First-principles data

With r2SCAN+rVV10, we obtain for Cs₃Tl₂Br₉ (P-3m1) an energy above the hull (EAH) of 7 meV/atom, an atomisation energy per atom of 2.74 eV per atom, a D_calc of 5.15 g/cm^3 and an energy of formation including the spin-orbit interaction of -1.273 eV per atom.

Calculations on AuInZrTe3 (P21/m) with r2SCAN+rVV10 yield an energy above the hull (EAH) of 87 meV/atom, an atomisation energy per atom of 3.92 eV per atom, a D_calc of 7.60 g/cm^3 and an energy of formation including the spin-orbit interaction of -0.583 eV per atom.

Calculations on Ba₂Cd(HPO₄)₂(H₂PO₄)₂ (P2₁/c) with r2SCAN yield an energy above the hull (EAH) of 0.0 meV/atom, an atomisation energy per atom of 4.87 eV per atom and a D_calc of 3.82 g/cm^3.

Calculations on Li₄BiCuO₆ (C2) with r2SCAN yield an energy above the hull (EAH) of 9 meV/atom, an atomisation energy per atom of 4.00 eV per atom, a D_calc of 5.71 g/cm^3 and an energy of formation including the spin-orbit interaction of -1.497 eV per atom.